According to PBE+D3(BJ), silicon disulfide in #205 has a unit cell volume of 183.3 Å³, a number of atoms in the cell of 12 and a volume per atom of 15.28 Å³.

At the r²SCAN+D3(BJ) level, Cd2Ge in #225 shows a unit cell volume of 273.9 Å³ and a number of atoms in the cell of 12.

According to DFT (PBEsol), Fe2RuV in #123 has a unit cell volume of 46.70 Å³ and a number of formula units Z of 1.

According to SCAN, Ga4In2P3As3 in #8 has a unit cell volume (Z = 2) of 555.5 Å³.

According to DFT-LDA, Sc3BiO6 in #148 has a unit cell volume (hexagonal axes, 30 atoms) of 393.9 Å³.

At the r²SCAN+rVV10 level, HgBeSe2 in P41212 shows a unit cell volume of 367.2 Å³ and a number of atoms in the cell of 16.

At the rVV10 level, PtLaI in #164 shows a unit cell volume (Z = 2) of 199.4 Å³ and a volume per atom of 33.24 Å³.

According to rigid-ion Morse (force field), BaCaTi2O6 in Fm-3m has a unit cell volume of 486.3 Å³, a number of atoms in the cell of 40 and a volume per atom of 12.16 Å³.